Calculated properties

Formula & Symmetry & System & Functional & Remark & Result \\
\hline
C18H24CuN12O10V2 & P-1 & - & HSE06 & - & theoretical VBM–CBM gap 4.26 eV \\
C$_{15}$H$_{15}$FN$_{2}$O$_{3}$ & P$\bar{1}$, No. 2 & - & r2SCAN+rVV10 & - & formation energy -0.29 eV atom⁻¹ \\
In$_{2}$TeSe$_{2}$ & I4$_{1}$md, No. 109 & Sn$_{In}$ center & r2SCAN+rVV10 with HSE06 band edges & further charges may be stable & transition level (+/−) above E$_{v}$ 1.30 eV; transition level (+/−) below E$_{c}$ 0.90 eV \\
intermetallic MgZrRh$_{2}$ & Fm$\bar{3}$m, No. 225 & - & r2SCAN & - & shear modulus μ 70.7 GPa; Young's modulus of elasticity 185 GPa; negative ratio of transverse to axial strain 0.31; density 8.27 g/cm3; bulk modulus −V(∂P/∂V) 163 GPa; A$_{U}$ 0.01 \\